First-principles data

When intermetallic TiWPt₆ (P6̄m2) is calculated with GGA-PBEsol, the volume of the unit cell (8 atoms) is 119.6 Å³ and the volume per atom is 14.95 Å³.
When LiSrSnGe (Cmcm) is calculated with r2SCAN meta-GGA, the cell volume V is 387.0 Å³, the number of formula units Z is 4 and the volume per atom is 24.19 Å³.
We ran GGA-PBEsol on SnPb2SSe2 (P-3m1) and found that its volume of the unit cell (Z = 1) is 160.9 Å³.
When the yttrium tungsten oxide Y₂W₃O₁₂ (P2₁/c) is calculated with r2SCAN meta-GGA, the unit-cell volume (Z = 4) is 1140 Å³.
When Ag₂CdSiTe₃S (P1) is calculated with HSE06+D3, the volume of the conventional unit cell is 220.6 Å³ and the number of formula units Z is 1.
When the strontium magnesium phosphide SrMg₅P₄ (P3̄m1) is calculated with LAK, the unit cell volume is 213.0 Å³ and the number of formula units Z is 1.
We ran MACE-MPA-0 (machine-learned potential) on GaAl₆As₆P (R3m) and found that its cell volume V (hexagonal axes) is 966.7 Å³ and its number of atoms in the cell is 42.
We ran r2SCAN+rVV10 on TiMoO₂(PO₄)₂ (P4/n) and found that its cell volume (Z = 2) is 311.6 Å³.
We ran GGA-PBEsol on zinc-blende HfC (F-43m) and found that its unit cell volume is 125.0 Å³ and its number of atoms in the cell is 8.
When BiHgO2Br (C2/c) is calculated with r2SCAN+rVV10, the unit cell volume is 409.6 Å³ and the number of formula units Z is 4.
When Hf₂SnGeO₈ (P2) is calculated with GGA-PBEsol, the volume of the unit cell is 155.4 Å³ and the number of formula units Z is 1.
When the barium praseodymium zinc sulfide BaPr₂ZnS₅ (I4/mcm) is calculated with r2SCAN meta-GGA, the unit cell volume is 862.6 Å³, the number of atoms in the cell is 36 and the volume per atom is 23.96 Å³.
When intermetallic NbWMo₂ (P4/mmm) is calculated with r2SCAN+rVV10, the unit-cell volume (Z = 1) is 64.65 Å³.
When PbCdSn2Sb4 (I-4) is calculated with r2SCAN+rVV10, the unit-cell volume (Z = 2) is 597.1 Å³.
When the manganese cobalt boride Mn₂Co₂₁B₆ (Fm3̄m) is calculated with r2SCAN meta-GGA (remark: doubtful), the unit cell volume (116 atoms) is 1127 Å³ and the volume per atom is 9.714 Å³.
When the molybdenum phosphide MoP₂ (C2/m) is calculated with r2SCAN meta-GGA, the cell volume V (Z = 4) is 175.7 Å³.
When Cu₃VSe₃Te (R3m) is calculated with GGA-PBEsol, the cell volume (hexagonal axes, 24 atoms) is 521.9 Å³.
When WMoGeSi3 (P4mm) is calculated with GGA-PBE, the unit-cell volume is 169.0 Å³ and the number of formula units Z is 2.
When PtBr₂F₂ (P2₁/c) is calculated with rev-vdW-DF2, the cell volume V (20 atoms) is 422.4 Å³.
We ran PET-OMat-S (machine-learned potential) on K₂Ba₂AsP (P4̄m2) and found that its cell volume V is 235.1 Å³ and its number of atoms in the cell is 6.
When intermetallic CoPd₂Zn (P4mm) is calculated with GGA-PBEsol, the conventional cell volume (4 atoms) is 52.65 Å³.
When zinc-blende AlP (F4̄3m) is calculated with MS2, the unit cell volume (Z = 4) is 164.2 Å³.
When Pt₂Co₂SiGe₃ (Pm) is calculated with revTPSS, the cell volume is 112.3 Å³ and the number of formula units Z is 1.
When the nickel zirconium selenide NiZrSe₂ (P3m1) is calculated with r2SCAN meta-GGA, the volume of the unit cell (4 atoms) is 78.16 Å³.
When the actinium oxide Ac₂O₃ (P4₂/nmc) is calculated with HSE06 hybrid DFT, the cell volume V (40 atoms) is 813.6 Å³.
When MgTa2Pt4Zn (R-3m) is calculated with GGA-PBEsol, the unit cell volume (hexagonal axes) is 378.8 Å³ and the number of formula units Z is 3.
When the potassium scandium plutonium oxide K₄ScPu₃O₁₂ (Im3̄m) is calculated with r2SCAN meta-GGA, the volume of the conventional unit cell (Z = 2) is 590.8 Å³.
We ran r2SCAN meta-GGA on the zirconium germanide Zr₅Ge₃ (P6₃/mcm) and found that its unit cell volume (Z = 2) is 317.8 Å³ and its volume per atom is 19.86 Å³.
When rock-salt ZrN is calculated with r2SCAN meta-GGA, the cell volume V is 96.47 Å³ and the number of formula units Z is 4.
We ran WC on Ba₃SSe₂ (P3̄m1) and found that its volume of the conventional unit cell is 205.4 Å³ and its number of formula units Z is 1.
When BaFI (P6̄m2) is calculated with PET-OMAD-S (machine-learned potential), the conventional cell volume (Z = 1) is 87.40 Å³ and the volume per atom is 29.13 Å³.
When the lanthanum platinum silicide LaPtSi (Fdd2) is calculated with r2SCAN+rVV10, the volume of the unit cell (Z = 8) is 528.1 Å³ and the volume per atom is 22.00 Å³.